DFT results

Formula, Space group, Method, Result
NiMnF6, "R-3, no. 148", r2SCAN+U, elastic constant (C11) 79.7 GPa; elastic constant (C12) -8.5 GPa; elastic constant (C13) 35.9 GPa; elastic constant (C33) 117 GPa; elastic constant (C44) 60.7 GPa; elastic constant (C14) -26.2 GPa
AgTe2S, Cm, r2SCAN+rVV10, elastic constant (C44) 13.5 GPa; elastic constant (C55) 26.4 GPa; elastic constant (C66) 6.1 GPa; elastic constant (C15) -0.7 GPa; elastic constant (C25) 18.0 GPa; elastic constant (C35) 2.1 GPa